First-principles data

Calculations on NbVO4 [I4_1/a, no. 88] with r2SCAN+U yield a shortest Nb–O distance of 1.93 Å and a shortest V–O distance of 2.00 Å.